Computed values

We ran GGA-PBEsol on tetragonal Cu5AgPt2 (No. 139) and found that its incompressibility is 189 GPa.
When MgSn(CO3)2 (R-3) is calculated with r²SCAN, the incompressibility is 92 GPa.
When triclinic W2FeLi2O8 (No. 2) is calculated with r2SCAN+U, the incompressibility is 110 GPa.
When NiCuIn (Imma) is calculated with SevenNet-0 (machine-learned potential), the incompressibility is 108 GPa.
We ran r²SCAN on trigonal Zn11I2O18 (No. 147) and found that its incompressibility is 135 GPa.
When orthorhombic IrSr2O3 (No. 71) is calculated with SevenNet-0 (machine-learned potential), the incompressibility is 98 GPa.
When tetragonal AlCu3Sc4 (No. 123) is calculated with r²SCAN, the incompressibility is 91 GPa.
We ran r2SCAN+rVV10 on TaTe4 (P4/ncc) and found that its incompressibility is 43 GPa.
When ScMg2Sb (P4/mmm) is calculated with r²SCAN, the incompressibility is 57 GPa.
When trigonal PbTiScN (No. 164) (in the ScTiSnN lattice) is calculated with GGA-PBEsol, the incompressibility is 147 GPa.
We ran r²SCAN on monoclinic Cr5Sr5O14 (No. 8) and found that its incompressibility is 123 GPa.
We ran r²SCAN on tetragonal Fe2CeGe2 (No. 139) and found that its incompressibility is 104 GPa.
We ran r²SCAN on tetragonal ordered SrMg0.5Zn1.5Au2 (No. 115) and found that its incompressibility is 67 GPa.
When tetragonal IrSc2O6 (No. 136) is calculated with r²SCAN, the incompressibility is 195 GPa.
When orthorhombic Al2Ca3P4 (No. 58) is calculated with r²SCAN, the incompressibility is 57 GPa.
We ran r²SCAN on tetragonal Pt5MgSc4 (No. 123) and found that its incompressibility is 145 GPa.
When hexagonal Al3CoLa3Si2 (No. 189) is calculated with r²SCAN, the incompressibility is 75 GPa.
When orthorhombic LaCN2F (No. 63) is calculated with GGA-PBEsol, the incompressibility is 106 GPa.
We ran r²SCAN on orthorhombic MnMgO4 (No. 63) and found that its incompressibility is 71 GPa.
When trigonal Nb9Ge2Sb (No. 165) is calculated with r²SCAN, the incompressibility is 180 GPa.
When Y3Sc2 (R-3m) is calculated with r²SCAN, the incompressibility is 42 GPa.
When orthorhombic SnAg2ZnS4 (No. 23) is calculated with PET-OMAD-S (machine-learned potential) (remark: doubtful: it relaxed to a cell whose proportions differ from the given one's by over 8%), the incompressibility is 28 GPa.
We ran r2SCAN+rVV10 on hexagonal In2BaP2 (No. 194) and found that its incompressibility is 55 GPa.
When trigonal Ti2MoSiC4 (No. 156) is calculated with GGA-PBEsol, the incompressibility is 196 GPa.
When Zr4Al2CN (P-3m1) is calculated with r²SCAN, the incompressibility is 139 GPa.
When triclinic NbS2BrCl (No. 2) is calculated with r2SCAN+rVV10, the incompressibility is 29 GPa.
When cubic Hg3Zr (No. 221) is calculated with r²SCAN, the incompressibility is 95 GPa.
We ran r2SCAN+rVV10 on tetragonal Ti3Te2 (No. 139) and found that its incompressibility is 50 GPa.
When tetragonal PdCo2Mn (No. 99) is calculated with r²SCAN (remark: doubtful: it relaxed to a cell whose proportions differ from the given one's by over 8%), the incompressibility is 155 GPa.
When cubic Al2CoFe (No. 225) (at 5 GPa) is calculated with GGA-PBEsol, the incompressibility is 216 GPa.
We ran r²SCAN on hexagonal Al3LaC3 (No. 186) and found that its incompressibility is 146 GPa.
We ran r²SCAN on hexagonal La4SrSi3O13 (No. 173) and found that its incompressibility is 123 GPa.